First-principles data

alpha-quartz germania by MACE-MPA-0+D3(BJ) (machine-learned potential) => cell volume 123.9 Å³, number of atoms in the cell 9
MoCrSi2 (space group P21) by GGA-PBEsol => cell volume (8 atoms) 104.5 Å³, volume per atom 13.06 Å³
ordered Sn1.25Si0.75Pb (space group P3m1) by PET-OMat-S (machine-learned potential) => cell volume (12 atoms) 412.4 Å³, volume per atom 34.37 Å³
InSn2Se4 (space group I-42d) by r2SCAN+rVV10 => cell volume 783.2 Å³, number of formula units Z 4
Hf3NiPt2Zn3 (space group P-62m) by r²SCAN => cell volume (Z = 1) 147.7 Å³, volume per atom 16.41 Å³
Cu2Al5 (space group I4/mmm) by r²SCAN => cell volume 202.1 Å³, number of formula units Z 2
Cd2Be2S3Se (space group Amm2) by mBEEF => cell volume 322.9 Å³, number of formula units Z 2
dolomite-type LuCr(BO3)2 by GGA-PBE => cell volume (hexagonal axes, 30 atoms) 305.1 Å³
BeZn2Te3 (space group P3m1) by r2SCAN+SOC => cell volume 159.7 Å³, number of formula units Z 1, volume per atom 26.62 Å³
Rb4Sn3GeSb2Bi2 (space group Cm) by r²SCAN => cell volume 934.4 Å³, number of formula units Z 2
β-indium monoselenide by PET-OMat-S+D3(BJ) (machine-learned potential) => cell volume 236.2 Å³, number of formula units Z 4
Re3Te8Cl3 (space group P21212) by r2SCAN+rVV10 => cell volume (56 atoms) 1670 Å³, volume per atom 29.83 Å³
macedonite (PTO) by r²SCAN => cell volume 66.22 Å³, number of formula units Z 1, volume per atom 13.24 Å³
Ag2B (space group Fm-3m) by mBEEF => cell volume (Z = 4) 173.6 Å³
Ta5NbN3 (space group Cm) by LDA => cell volume (18 atoms) 231.9 Å³, volume per atom 12.88 Å³
HgZnTe2 (space group P-4m2) by Stillinger-Weber (force field) => cell volume 123.7 Å³, number of formula units Z 1